{"compound": "VSiO9P2", "space_group": "P4/ncc, No. 130", "system": "(100)-oriented surface, a half layer of O termination above P, a half layer of O, O, O, VSiO, O, O, 2 O, P, P, 2 O and O, from the bulk band edges", "method": "r²SCAN+U", "surface IP [eV]": 8.88}
{"compound": "C8H16CoO12", "space_group": "P-1, No. 2", "system": "(001)-oriented surface, H termination above H and O, from the bulk band edges", "method": "HSE", "surface IP [eV]": 5.09}
{"compound": "ordered Hg0.2Cd0.8Te", "space_group": "R3m, No. 160", "system": "(11-20)-oriented surface", "method": "r²SCAN", "surface IP [eV]": 5.41}
{"compound": "ordered Mg0.5Zn0.5O", "space_group": "Pna2_1, No. 33", "system": "(110)-oriented surface, ZnO termination above MgO, from the bulk band edges", "method": "r²SCAN", "surface IP [eV]": 6.08}
{"compound": "Bi2SSe2", "space_group": "Pnma", "system": "(010) surface, 4.1 Å film", "method": "HSE12", "surface IP [eV]": 6.49}
{"compound": "ZrCrSbO6", "space_group": "P4_2nm, No. 102", "system": "(110)-oriented surface", "method": "r²SCAN+U", "surface IP [eV]": 6.51}
{"compound": "ThNI", "system": "2D slab", "method": "PBEsol+D3(BJ)+SOC", "IP [eV]": 5.61}
{"compound": "ordered Mg0.75Cd0.25O", "space_group": "Pmn2_1, No. 31", "system": "(110)-oriented surface, CdO termination above MgO, from the bulk band edges", "method": "r²SCAN", "surface IP [eV]": 6.02}
{"compound": "shimazakiite-4O (Ca2B2O5)", "system": "(100)-oriented surface, CaO (out of Ca2BO4) termination above CaBO3 (out of Ca2BO4) and B, from the bulk band edges", "method": "HSE", "surface IP [eV]": 6.28}
{"compound": "GaRh2Nb2Sb", "space_group": "I-42d, No. 122", "system": "(001)-oriented surface, a half layer of Rh termination above Nb2GaSb, from the bulk band edges", "method": "r²SCAN", "surface IP [eV]": 4.37}
{"compound": "C8H40N4O16P4", "space_group": "P2_1/c, No. 14", "system": "(010)-oriented surface, H termination above H, CH (out of CH3), O (out of PO), H (out of H2N), O, HN (out of H2N), P (out of PO), 2 H (out of CH3), CHO and O, from the bulk band edges", "method": "r²SCAN+rVV10", "surface IP [eV]": 6.53}
{"compound": "AuLiS2", "space_group": "C2/m, No. 12", "system": "(100)-oriented surface, film thickness 6.7 Å", "method": "MS0", "surface IP [eV]": 6.36}